Computed values

Task: estimate the DFT-HSE06 result for Tb on Hg's site in HgCd2SeS2 (Cmc21) (remark: 4f levels left out).
Answer: ε(+/0) − Ev 1.38 eV and Ec − ε(+/0) 0.01 eV

Task: estimate the DFT-HSE06 result for a fluorine-on-tellurium substitution (FTe) in ZnBeTe2 (Pmn2_1) (crystallographic site 2a located at 0, 0.1, 0.38).
Answer: ε(+/-) − Ev 1.11 eV, Ec − ε(+/-) 1.46 eV, ε(-/2-) − Ev 2.41 eV and Ec − ε(-/2-) 0.17 eV

Task: estimate the r2SCAN with HSE06 band edges result for arsenic on the gallium site (AsGa) in ordered GaSb0.125As0.875 (F-43m) (at (0.13, 0.13, 0.13) on a 16e lattice site) (remark: further charges may be stable).
Answer: ε(2+/+) − Ev 0.19 eV, Ec − ε(2+/+) 0.72 eV, ε(+/0) − Ev 0.56 eV and Ec − ε(+/0) 0.35 eV

Q: What does r2SCAN+rVV10 with HSE06 band edges give for the hydrogen vacancy (VH) in C20H10BF2N3S4 (P-1) (on the 2i (0.34, 0.01, 0.49) site)?
A: The ε(0/-) − Ev is 1.67 eV and the Ec − ε(0/-) is 0.72 eV.

Q: What does DFT-HSE06 give for the yttrium vacancy (VY) in CaFe2O4-type SrY2O4 (crystallographic site 4c, frac. coords. [0.08, 0.25, 0.39]) (remark: further charges may be stable)?
A: The ε(+/2-) − Ev is 1.07 eV, the Ec − ε(+/2-) is 4.27 eV, the ε(2-/3-) − Ev is 1.52 eV and the Ec − ε(2-/3-) is 3.82 eV.

Task: estimate the DFT-HSE06 result for Si on La's site next to interstitial O in hexagonal La2O3 (P-3m1).
Answer: ε(3+/2+) − Ev 0.55 eV, Ec − ε(3+/2+) 4.76 eV, ε(2+/+) − Ev 1.05 eV, Ec − ε(2+/+) 4.26 eV, ε(+/-) − Ev 1.67 eV and Ec − ε(+/-) 3.63 eV

Task: estimate the r2SCAN with HSE06 band edges result for the boron vacancy (VB) in BaZr(BO3)2 (R-3).
Answer: ε(2+/+) − Ev 1.03 eV, Ec − ε(2+/+) 5.02 eV, ε(+/0) − Ev 2.06 eV, Ec − ε(+/0) 4.00 eV, ε(0/-) − Ev 2.13 eV and Ec − ε(0/-) 3.92 eV

Q: What does r2SCAN+rVV10 with HSE06 band edges give for a fluorine-on-sulfur substitution (FS) in TiS2 (R-3m)?
A: The ε(+/0) − Ev is 0.65 eV and the Ec − ε(+/0) is 0.00 eV.

Q: What does DD-RSH-CAM give for Li on Zn's site in Zn2TiO4 (P4322) (site 4a at 0 0.24 0) (remark: further charges may be stable)?
A: The ε(+/-) − Ev is 0.97 eV and the Ec − ε(+/-) is 4.65 eV.

Task: estimate the DFT-HSE06 result for Cl on Se's site in Hg3Se2Cl2 (I213).
Answer: ε(+/-) − Ev 2.26 eV and Ec − ε(+/-) 0.63 eV

Q: What does DFT-HSE06 give for an aluminum-on-magnesium substitution (AlMg) in SrMg2As2 (P-3m1) (remark: further charges may be stable)?
A: The ε(+/0) − Ev is 1.92 eV and the Ec − ε(+/0) is 0.03 eV.

Task: estimate the r2SCAN with HSE06 band edges result for a carbon-on-arsenic substitution (CAs) in ordered In0.125Ga0.875As (F-43m) (at (0.13, 0.13, 0.13) on a 16e lattice site).
Answer: ε(0/-) − Ev 0.03 eV and Ec − ε(0/-) 1.02 eV

Task: estimate the r2SCAN with HSE06 band edges result for an yttrium self-interstitial (Y_i) in Y2(CO3)3 (I2_13) (remark: further charges may be stable).
Answer: ε(-/3-) − Ev 6.61 eV and Ec − ε(-/3-) 1.12 eV

Q: What does DFT-HSE06 give for a vanadium self-interstitial in Ta9VO25 (I-4)?
A: The ε(5+/4+) − Ev is 0.14 eV, the Ec − ε(5+/4+) is 3.91 eV, the ε(4+/3+) − Ev is 1.58 eV, the Ec − ε(4+/3+) is 2.47 eV, the ε(3+/2+) − Ev is 3.36 eV and the Ec − ε(3+/2+) is 0.68 eV.

Task: estimate the r2SCAN+rVV10 with HSE06 band edges result for the strontium vacancy (VSr) in SrLaAgSe2S (Cmcm).
Answer: ε(-/2-) − Ev 0.65 eV and Ec − ε(-/2-) 1.66 eV

Q: What does DFT-HSE06 give for a holmium-on-tellurium substitution (HoTe) in alpha-TeO2 (P4_12_12) (remark: 4f levels left out)?
A: The ε(3+/2+) − Ev is 0.37 eV and the Ec − ε(3+/2+) is 3.79 eV.

Q: What does DD-RSH-CAM give for Mg on Sm's site in SmBO3 (P-1) (site 2i at 0.06 0.35 0.27) (remark: further charges may be stable; 4f levels left out)?
A: The ε(0/-) − Ev is 2.34 eV and the Ec − ε(0/-) is 6.47 eV.

Q: What does DFT-HSE06 give for S vacancy in PdPS (Pbcn)?
A: The ε(0/-) − Ev is 1.47 eV and the Ec − ε(0/-) is 0.34 eV.

Task: estimate the DFT-HSE06 result for interstitial S in AgNiSbS3 (P212121) (remark: further charges may be stable).
Answer: ε(0/2-) − Ev 1.61 eV and Ec − ε(0/2-) 0.11 eV

Task: estimate the DFT-HSE06 result for the gallium vacancy (VGa) in ordered In0.25Ga0.75N (Cm) (crystallographic site 2a located at 0.75, 0, 0.09) (remark: further charges may be stable).
Answer: ε(-/2-) − Ev 1.67 eV, Ec − ε(-/2-) 0.51 eV, ε(2-/3-) − Ev 1.86 eV and Ec − ε(2-/3-) 0.32 eV

Q: What does PBE0 give for the complex formed by a zinc-on-indium substitution and a tin-on-indium substitution (ZnIn–SnIn) in bixbyite In2O3 (Ia-3)?
A: The ε(+/0) − Ev is 0.88 eV.

Q: What does r2SCAN with HSE06 band edges give for interstitial O in Sc2WO6 (P42/mnm) (remark: further charges may be stable)?
A: The ε(0/2-) − Ev is 1.98 eV and the Ec − ε(0/2-) is 1.96 eV.

Q: What does r2SCAN+rVV10 with HSE06 band edges give for a fluorine-on-sulfur substitution (FS) in high-temperature GeS2 (at (0.22, 0.04, 0.38) on a 4e lattice site) (remark: further charges may be stable)?
A: The ε(+/-) − Ev is 1.93 eV and the Ec − ε(+/-) is 1.54 eV.

Task: estimate the DD-RSH-CAM result for a manganese-on-tin substitution (MnSn) in Ag2MgSnS4 (I-4).
Answer: ε(0/-) − Ev 0.70 eV, Ec − ε(0/-) 1.84 eV, ε(-/2-) − Ev 1.33 eV and Ec − ε(-/2-) 1.21 eV

Task: estimate the DFT-r2SCAN result for the complex formed by the arsenic vacancy and an oxygen-on-arsenic substitution (VAs–OAs) in AlAs (remark: the host may rearrange around O_As–v_As(+2); the host may rearrange around O_As–v_As(+1); O_As–v_As can rearrange into a lower defect).
Answer: ε(2+/+) − Ev 0.47 eV

Q: What does DFT-r2SCAN give for the complex formed by an oxygen-on-nitrogen substitution and a manganese-on-gallium substitution (ON–MnGa) in GaN?
A: The ε(2+/+) − Ev is 0.19 eV and the ε(+/0) − Ev is 0.89 eV.

Q: What does DFT-HSE06 give for a fluorine self-interstitial (F_i) in LaSeF (P6_3/mmc)?
A: The ε(+/-) − Ev is 0.88 eV and the Ec − ε(+/-) is 1.75 eV.

Q: What does DFT-HSE06 give for the sulfur vacancy (VS) in Ag2ZnIn2S5 (Cm) (crystallographic site 2a located at 0.71, 0, 0.47)?
A: The ε(2+/0) − Ev is 0.20 eV, the Ec − ε(2+/0) is 1.04 eV, the ε(0/-) − Ev is 1.17 eV and the Ec − ε(0/-) is 0.07 eV.

Q: What does DFT-r2SCAN give for the complex formed by an oxygen self-interstitial and a chlorine-on-oxygen substitution (O_i–Cl_O) in m-ZrO2 (remark: Cl_O–O_i(+5) has rearranged away from the named sites; the host may rearrange around Cl_O–O_i(+5); Cl_O–O_i(+5) may not be converged; Cl_O–O_i(+3) has rearranged away from the named sites)?
A: The ε(5+/3+) − Ev is -0.46 eV.

Task: estimate the r2SCAN with HSE06 band edges result for a tin-on-antimony substitution (SnSb) in alpha-AgSbS2 (C2/c).
Answer: ε(0/-) − Ev 0.71 eV and Ec − ε(0/-) 1.41 eV

Task: estimate the DFT-HSE06 result for the oxygen vacancy (VO) in Bi4Ta2O11 (P-1) (on the 2i (0.48, 0.45, 0.69) site) (remark: further charges may be stable).
Answer: ε(2+/0) − Ev 2.80 eV and Ec − ε(2+/0) 1.26 eV

Q: What does DFT-r2SCAN give for a strontium-on-hafnium substitution (SrHf) in ordered Hf0.5Zr0.5O2 (Pc) (modeled as an ordered alloy)?
A: The ε(0/2-) − Ev is 0.36 eV.